DFT results

[r²SCAN] promethium sesquioxide [C2/m]: electronic permittivity = 4.28, ionic permittivity = 22.4, refractive index = 2.07, birefringence = 0.046, reflectance below the gap = 0.121, electronic polarisability = 9.57 Å³ per formula unit
[r²SCAN] RbLi2SnF8 (rubidium lithium tin fluoride) [P-1]: effective density of valence states at 300 K = 8.5e+20 per cm³, distance to the next valence band of its spin = 0.16 eV, distance to the valence top of the other spin = 0.40 eV
[r²SCAN] intermetallic HfZr3Ti3Tl [P3m1]: formation energy = 0.0 eV/atom
[rev-vdW-DF2] La4N3 (lanthanum nitride) [R-3m]: net magnetic moment = 0.0 μB/atom
[rev-vdW-DF2] ordered GaTe0.5Se0.5 [P-6m2], substitutional As on the Te site, 1 in every 8 substituted (remark: doubtful: the moment doesn't fit the electron count, so bands are partly filled on this k-mesh): theoretical gap between filled and empty levels = 0.000 eV
[HSE06] Te7S2 [C2]: theoretical least direct gap = 1.10 eV
[r²SCAN] Mg2InSn2 [P4/mbm]: shear modulus = 10.7 GPa, Young's modulus = 29.8 GPa, Poisson ratio = 0.39, density = 5.36 g/cm³, hydrostatic bulk modulus = 45.9 GPa, universal anisotropy index = 9.6
[r2SCAN+rVV10] Rb2P2S6 [Immm]: mean Bader charge (Rb) = 0.84 e, mean Bader charge (P) = 1.74 e, mean Bader charge (S) = -0.86 e